## Sc3PTe3 in P2_1/m
r²SCAN+rVV10 results
cell volume (14 atoms): 362.0 Å³
volume per atom: 25.86 Å³

## SnInScSrO6 in R3
r²SCAN+D3(BJ)-ATM results
volume of the conventional unit cell (hexagonal axes): 394.9 Å³
number of formula units Z: 3
volume per atom: 13.16 Å³

## zirconium nitride iodide (ZrNI) in P2_1/m
r²SCAN+rVV10 results
cell volume: 285.0 Å³
number of atoms in the cell: 12

## RaAc11Sb4Te8 in P-3m1
r²SCAN+rVV10 results
unit cell volume: 921.1 Å³
number of formula units Z: 1
volume per atom: 38.38 Å³

## KCu2H3O10Se2 in C2/m
DFT-r2SCAN results
unit cell volume: 409.7 Å³
number of formula units Z: 2

## BeMgS2 in I-42d
DFT-r2SCAN results
unit cell volume: 290.4 Å³
number of formula units Z: 4

## Ra2NaO6Cl in Fm-3m
r²SCAN+D3(BJ) results
unit cell volume (40 atoms): 550.1 Å³

## MoLiO2 in C2/m
r²SCAN+U results
cell volume (8 atoms): 81.04 Å³
volume per atom: 10.13 Å³

## Zn5S3SeTe in Imm2
Stillinger-Weber (force field) results
volume of the unit cell (20 atoms): 445.1 Å³

## Ca2H3NO6 in P-62m
MACE-MPA-0 (machine-learned potential) results
conventional cell volume (12 atoms): 123.2 Å³

## alpha-Ti in P63/mmc
vdW-DF2 results
unit cell volume: 35.94 Å³
number of atoms in the cell: 2
volume per atom: 17.97 Å³

## Ru3P2 in P-3m1
DFT-r2SCAN results
unit cell volume (5 atoms): 68.79 Å³
volume per atom: 13.76 Å³

## In3MgO in Pm-3m
TM results
volume of the unit cell: 108.0 Å³
number of atoms in the cell: 5

## Ca2Na2NCl3 in R-3m
DFT-r2SCAN results
unit-cell volume (hexagonal axes): 481.4 Å³
number of atoms in the cell: 24

## WHf2SiC4 in P3m1
DFT-PBEsol results
cell volume (Z = 1): 108.2 Å³
volume per atom: 13.52 Å³

## Cu2CdO3 in I-4m2
DFT-PBE results
unit cell volume: 153.1 Å³
number of atoms in the cell: 12
volume per atom: 12.76 Å³

## GaTiN2 in P4/mmm
rSCAN results
unit-cell volume (4 atoms): 38.58 Å³
volume per atom: 9.645 Å³

## NiCo3Si8 in Pm-3m
PET-MAD-S 1.6 (machine-learned potential) results
volume of the unit cell (12 atoms): 150.5 Å³

## beta-strontium hafnium sulfide
DFT-r2SCAN results
volume of the unit cell (Z = 4): 465.6 Å³
volume per atom: 23.28 Å³

## Cu2BaS2 in I4_1/amd
DFT-r2SCAN results
unit-cell volume (Z = 4): 500.0 Å³

## AlZnAgPd in P4_2/mmc
DFT-r2SCAN results
volume of the conventional unit cell (Z = 2): 118.6 Å³

## C15 LaFe2 in Fd-3m
DFT-HSE06 results
volume of the unit cell: 465.8 Å³
number of atoms in the cell: 24
volume per atom: 19.41 Å³

## Al2B2As3P in Pm
DFT-r2SCAN results
volume of the conventional unit cell: 138.8 Å³
number of formula units Z: 1

## aluminum oxide (Al2O3) in R3m
DFT (LDA) results
conventional cell volume (hexagonal axes): 132.2 Å³
number of formula units Z: 3

## MnP4 in Cc
DFT-r2SCAN results
volume of the unit cell (Z = 8): 580.0 Å³

## praseodymium hexaboride (PrB6) in Pm-3m
BLYP results
unit cell volume (7 atoms): 72.87 Å³
volume per atom: 10.41 Å³

## Bi3Sb3S4Te5 in P1
rVV10 results
conventional cell volume: 466.0 Å³
number of atoms in the cell: 15
volume per atom: 31.07 Å³

## VHf3O8 in C2/m
CHGNet 0.3.0 (machine-learned potential) results
unit cell volume: 290.2 Å³
number of formula units Z: 2
volume per atom: 12.09 Å³

## PuCrNaO6 in P2_1/c
DFT-r2SCAN results
unit cell volume (Z = 4): 517.0 Å³

## Al2SeS in P2/m
DFT-PBEsol results
unit cell volume: 195.7 Å³
number of atoms in the cell: 8

## AlCo4Pt4 in I4/mmm
DFT-r2SCAN results
volume of the unit cell (18 atoms): 240.6 Å³

## Al2Ta3Ti3C4 in P-3m1
DFT-r2SCAN results
unit cell volume (12 atoms): 155.4 Å³
volume per atom: 12.95 Å³